First-principles data

Crystal & Space group & System & Functional & Result & lab value \\
\hline
NiMg11Y & No. 12 & - & r2SCAN meta-GGA & energy above the ground-state hull 36 meV atom⁻¹; energy of cohesion 2.15 eV per atom; DOS at EF 0.53 per eV per atom; band-structure Sommerfeld coefficient γ_band 16.4 mJ/(mol K²); density 2.43 g/cm3 & - \\
Cd11Pr & No. 221 & - & r2SCAN meta-GGA & energy above the ground-state hull 0.0 meV atom⁻¹; DOS at EF 0.28 per eV per atom; band-structure Sommerfeld coefficient γ_band 7.8 mJ/(mol K²); density 8.43 g/cm3 & - \\
Ca2Ni3AgSb4 & P-4m2 & - & r2SCAN meta-GGA & energy above the ground-state hull 79 meV atom⁻¹; energy of cohesion 3.61 eV per atom; DOS at EF 0.37 per eV per atom; band-structure Sommerfeld coefficient γ_band 8.8 mJ/(mol K²); density 6.77 g/cm3; DFT+SOC formation energy -0.487 eV per atom & - \\
MgCd2Se3 & P-3m1 & - & PET-OMAD-S (machine-learned potential) & absolute entropy at 298.15 K 254.28 J/(mol K) & - \\
CaTiSb & P4/nmm & - & r2SCAN meta-GGA & energy above the ground-state hull 63 meV atom⁻¹; energy of cohesion 3.92 eV per atom; DOS at EF 0.15 per eV per atom; band-structure Sommerfeld coefficient γ_band 1.08 mJ/(mol K²); density 4.67 g/cm3; DFT+SOC formation energy -0.810 eV per atom & - \\
Sn2La6CO & No. 225 & - & r2SCAN meta-GGA & energy above the ground-state hull 0.0 meV atom⁻¹; energy of cohesion 5.24 eV per atom; DOS at EF 0.56 per eV per atom; band-structure Sommerfeld coefficient γ_band 13.3 mJ/(mol K²); density 6.72 g/cm3; DFT+SOC formation energy -1.181 eV per atom & - \\
Bi2Pd9Hf & No. 123 & - & r2SCAN meta-GGA & energy above the ground-state hull 20 meV atom⁻¹; energy of cohesion 4.42 eV per atom; DOS at EF 0.63 per eV per atom; band-structure Sommerfeld coefficient γ_band 17.9 mJ/(mol K²); density 12.81 g/cm3; DFT+SOC formation energy -0.405 eV per atom & - \\
Ga2Ni9As & No. 123 & - & r2SCAN meta-GGA & energy above the ground-state hull 14 meV atom⁻¹; energy of cohesion 4.45 eV per atom; DOS at EF 0.48 per eV per atom; band-structure Sommerfeld coefficient γ_band 13.4 mJ/(mol K²); density 9.27 g/cm3 & - \\
Pt2AgF11 & No. 140 & - & r2SCAN meta-GGA & energy above the ground-state hull 59 meV atom⁻¹; energy of cohesion 3.06 eV per atom; DOS at EF 0.68 per eV per atom; band-structure Sommerfeld coefficient γ_band 22.4 mJ/(mol K²); density 5.76 g/cm3; DFT+SOC formation energy -1.392 eV per atom & - \\
MoWTa2C4 & No. 38 & - & PBEsol+DMFT & Sommerfeld coefficient γ 14.224 mJ/(mol K²) & - \\
NbS2 & No. 166 & - & PBEsol+DMFT & Sommerfeld coefficient γ 5.151 mJ/(mol K²) & NbS2 (phase not stated): Sommerfeld coefficient 10.71 mJ/(mol K²) \\
Pd3Pt2 & No. 139 & +0.5% isotropic strain within the (110) plane & PBEsol+DMFT & Sommerfeld coefficient γ 22.405 mJ/(mol K²) & - \\